First-principles data

WAlS4 (Cmmm) was studied in DFT (PBEsol), where its average volume per atom equals 19 Å3/atom. Within MACE-MPA-0+D3(BJ) (machine-learned potential), scandium oxyiodide (ScOI) (C2/m) is found to have a formation energy from the elements of -2.9 eV/atom. Cs2SnTe4 (Pnma) was studied in r²SCAN+rVV10, where its shear modulus G equals 10.1 GPa, its Young's modulus equals 25.1 GPa, its Poisson's ratio σ equals 0.25, its mass density equals 5.11 g/cm^3, its K equals 16.3 GPa and its universal elastic anisotropy index equals 0.29. As measured, Cs2SnTe4 (orthorhombic) has a density of 5.04 g/cm³ (single crystal, calculated from lattice parameters, X-ray). Within r2SCAN meta-GGA, LaIrAl (Pnma) is found to have a real part of the relative permittivity at 633 nm of -0.64 and an ε_2 at 633 nm of 16. Within r²SCAN+U, SrCaTiNbO6 (F-43m) is found to have a volume-normalised absorption cross-section of a small spherical particle in water over 400–700 nm of 1.9 μm²/μm³ and a volume-normalised absorption cross-section of a small spherical particle in water over 700–1350 nm of 35 μm²/μm³. Within r2SCAN meta-GGA, Cu5ScO4 (Pc) is found to have a mass density of 6.18 g/cm^3, a ΔE vs. competing phases of 63 meV per atom, a cohesive energy per atom of 4.77 eV/atom and a D(E_F) of 0.16 per eV per atom. Within r²SCAN+rVV10, Te (10-10) (P3_121) deposited on Cu2ZnGeS4 (110) (I-42m) is found to have a work of separation W_sep of 0.446 J/m², a shortest nearest-neighbour distance across the interface of 2.50 Å and an interface dipole of -0.749 eV. Within r²SCAN+rVV10, CaGa2Te4 (I422) is found to have an in-plane electron effective mass m*_ab of 0.21 mₑ and an electron effective mass along c of 0.20 mₑ. Pt2Ag3 (R-3m) was studied in r2SCAN meta-GGA, where its average volume per atom equals 16 Å3/atom. Within HSE06 hybrid DFT, ScRuAl5 (P4/mmm) is found to have an average volume per atom of 17 Å3/atom. Holes in TlClO4 (Pnma) was studied in HSE06 with spin–orbit coupling, where its thermoelectric power (TEP) at 600 K with doping of 1e+18 per cubic centimetre equals 706 μV K⁻¹, its thermoelectric power (TEP) at 600 K with doping of 1e+19 per cubic centimetre equals 508 μV K⁻¹, its thermoelectric power (TEP) at 600 K with doping of 1e+20 per cubic centimetre equals 312 μV K⁻¹ and its thermoelectric power (TEP) at 600 K with doping of 1e+21 per cubic centimetre equals 138 μV K⁻¹. Ba2Cd2Au4ZnCu (C222) (on the lattice of Ba2Cd2Au4ZnAg) was studied in DFT (PBEsol), where its lowest q = 0 optical phonon frequency ν_opt (minus sign if imaginary) equals 16.49 cm^-1.